{"compound": "CuYNa2F8", "space_group": "No. 2", "method": "r2SCAN", "field gradient Vzz (Na) [×10²¹ V/m²]": -0.66, "field gradient's asymmetry (Na)": 0.43, "quadrupole coupling size (Na) [MHz]": 1.65, "highest NQR line (Na) [MHz]": 0.849, "field gradient Vzz (Y) [×10²¹ V/m²]": 13.1, "field gradient's asymmetry (Y)": 0.40}
{"compound": "V2CeO5", "space_group": "No. 63", "method": "r2SCAN+U", "mean Bader basin volume (Ce) [Å³]": 16.9, "mean Bader basin volume (V) [Å³]": 7.3, "mean Bader basin volume (O) [Å³]": 12.1}
{"compound": "WAlO4", "space_group": "No. 12", "system": "temp. 300 K", "method": "r2SCAN+U", "cubic forces at classical thermal displacements percent of harmonic": 12, "four phonon percent of heat carrying phonons scattering": 2, "tunnelling percent of conductivity": 1}
{"compound": "Al3AgMn2", "space_group": "No. 123", "system": "-1.5% axial strain in the [001] direction", "method": "PBEsol+DMFT", "largest lasting moment of a d shell in the paramagnet [μB]": 2.060, "largest instantaneous moment of a d shell [μB]": 2.628}
{"compound": "Na2AgNbS4", "space_group": "I-42m", "method": "r2SCAN", "electron density of states mass [m_e]": 1.8, "effective density of conduction states at 300 K [per cm³]": 6.2e+19, "distance to the next conduction band [eV]": 0.14, "hole mass [m_e]": 0.94, "hole density of states mass [m_e]": 5.6, "effective density of valence states at 300 K [per cm³]": 3.3e+20}
{"compound": "CaInBr3", "space_group": "Cmcm", "method": "Boltzmann equation in r2SCAN", "mean width of the phonons, as a share of their frequency, at 300 K by the Boltzmann equation in r2SCAN [%]": 36.70}
{"compound": "AgSCl", "space_group": "No. 8", "method": "r2SCAN+rVV10", "electron density of states mass [m_e]": 2.9, "effective density of conduction states at 300 K [per cm³]": 1.3e+20, "distance to the next conduction band [eV]": 3.41, "hole mass [m_e]": 1.8, "hole density of states mass [m_e]": 2.1, "effective density of valence states at 300 K [per cm³]": 7.7e+19}
{"compound": "NiCoIr2Zr2Hf2", "space_group": "No. 115", "method": "HSE12s", "density of states within about 0.4 eV of the Fermi level [states/eV per atom]": 0.411, "spin polarisation near the Fermi level [%]": 25.46, "largest spin moment on one atom [μB]": 1.989}
{"compound": "SnCs2Cl5I", "space_group": "No. 107", "method": "HSE06", "volume [Å³/atom]": 36}
{"compound": "MgZnS2", "space_group": "Pmc21", "system": "F on S's site, site 2b at 0.5 0.34 0.87, in the growth that favours it most", "method": "r2SCAN with HSE06 band edges", "remark": "further charges may be stable", "formation energy with Fermi level at valence band top (charge +1) [eV]": -1.03, "formation energy with Fermi level at valence band top (charge -1) [eV]": 4.94}
{"compound": "V2O2F3", "space_group": "P-1", "method": "r2SCAN+U", "log moment slope with log volume": 0.17, "hydrostatic bulk modulus [GPa]": 113}
{"compound": "HfSc2Ge2", "space_group": "No. 127", "method": "PBEsol", "lowest optical phonon at the zone centre (negative if imaginary) [cm⁻¹]": 84.27}